Simulation summary

HSE06 gives Y3Te2Se in C2/m, monoclinic a theoretical electronic band gap of 0.0 eV.

HSE06 gives the (100) surface of Ti5Sn in Cmmm (6.0 Å film) a theoretical electronic band gap of 0.0 eV.